With r2SCAN+U, we obtain for a (311) slab of spinel cadmium ferrite (outermost layer a half-occupied layer of O, subsurface Fe, from the bulk band edges) a CBM depth below vacuum of 4.2 eV.

With r2SCAN+rVV10, we obtain for SbPoCl [P63mc] a Sb–Cl nearest-neighbor distance of 2.99 angstrom and a Sb–Po nearest-neighbor distance of 3.02 angstrom.